{"compound": "TiTa₃Nb₂", "space_group": "Cmmm", "method": "DFT (r2SCAN)", "energy above the ground-state hull [meV per atom]": 41, "cohesive energy [eV atom⁻¹]": 6.87, "density of states at the Fermi level [per eV per atom]": 1.33, "unrenormalised electronic heat capacity coefficient [mJ/(mol K²)]": 18.78, "density [g/cm^3]": 12, "E_form (SOC) [eV atom⁻¹]": 0.032}